BiSb₃Te₆ [R3̄m], temperature: 600, bands: hse06, doping: 19; r2SCAN's bands fitted to HSE06's (with spin-orbit coupling); E_g used (HSE06+SOC, < 0 for band overlap) 0.14 eV
β-MoGe2 [I4/mmm]; r2SCAN's bands fitted to HSE06's (with spin-orbit coupling); E_g used (HSE06+SOC, < 0 for band overlap) -0.77 eV